Computed values

According to r²SCAN+U+rVV10, CsTlMn2Cl6 in C2/c (remark: elastically unstable) has a stiffness matrix element C46 of 0.8 GPa. According to DFT (r2SCAN), monoclinic Pb2As3O6Br in P2_1/m has a stiffness matrix element C11 of 45.7 GPa, a stiffness matrix element C12 of 15.5 GPa, a stiffness matrix element C13 of 17.8 GPa, a stiffness matrix element C22 of 111 GPa, a stiffness matrix element C23 of 15.5 GPa and a stiffness matrix element C33 of 34.7 GPa.